Computed values

| formula | symmetry | method | result |
|---|---|---|---|
| BK2NaP2 | #12 | r²SCAN+rVV10 | mean K on-site force constant 28 N/m; mean Na on-site force constant 38 N/m; mean B on-site force constant 292 N/m; mean P on-site force constant 171 N/m |
| LaSnZn | #194 | DFT-r2SCAN | mean La on-site force constant 96 N/m; mean Zn on-site force constant 75 N/m; mean Sn on-site force constant 102 N/m |
| Cl4LuNa | #60 | r²SCAN+rVV10 | mean Na on-site force constant 34 N/m; mean Lu on-site force constant 181 N/m; mean Cl on-site force constant 70 N/m |
| AgAlTe4Zn2 | #121 | r²SCAN+rVV10 | mean Ag on-site force constant 59 N/m; mean Zn on-site force constant 82 N/m; mean Al on-site force constant 140 N/m; mean Te on-site force constant 124 N/m |
| anticotunnite cesium selenide | - | r²SCAN+rVV10 | mean Cs on-site force constant 27 N/m; mean Se on-site force constant 39 N/m |
| AlBiBr6 | #2 | r²SCAN+rVV10 | mean Bi on-site force constant 114 N/m; mean Al on-site force constant 206 N/m; mean Br on-site force constant 74 N/m |
| 4H-barium manganite | #194 | r²SCAN+U | mean Ba on-site force constant 118 N/m; mean Mn on-site force constant 402 N/m; mean O on-site force constant 181 N/m |
| SnSeS | C2/m | r²SCAN+rVV10 | mean Sn on-site force constant 166 N/m; mean Se on-site force constant 111 N/m; mean S on-site force constant 116 N/m |
| calcium hydrogen difluoride | #70 | DFT-r2SCAN | mean Ca on-site force constant 144 N/m; mean H on-site force constant 99 N/m; mean F on-site force constant 144 N/m |
| Ca2SnTe3 | Immm | r²SCAN+rVV10 | mean Ca on-site force constant 61 N/m; mean Sn on-site force constant 43 N/m; mean Te on-site force constant 65 N/m |
| chromium pentafluoride | #57 | r²SCAN+U+rVV10 | mean Cr on-site force constant 743 N/m; mean F on-site force constant 188 N/m |
| Ba2Se4Ti | #11 | r²SCAN+rVV10 | mean Ba on-site force constant 58 N/m; mean Ti on-site force constant 282 N/m; mean Se on-site force constant 99 N/m |
| Ga3Pd7 | #12 | DFT-r2SCAN | mean Pd on-site force constant 128 N/m; mean Ga on-site force constant 114 N/m |
| AgBaFSe | #129 | DFT-r2SCAN | mean Ag on-site force constant 33 N/m; mean Ba on-site force constant 90 N/m; mean Se on-site force constant 75 N/m; mean F on-site force constant 58 N/m |
| MnTe2Zn | #115 | r²SCAN+rVV10 | mean Zn on-site force constant 82 N/m; mean Mn on-site force constant 97 N/m; mean Te on-site force constant 114 N/m |
| Mn2Sb2O7 | Fd-3m | r²SCAN+U | mean Mn on-site force constant 72 N/m; mean Sb on-site force constant 643 N/m; mean O on-site force constant 236 N/m |